Calculated properties

non-crystalline Ge26Se69Te5 was studied in DFT-r2SCAN (remark: a learned potential made the glass), where its static relative permittivity εr equals 8.545.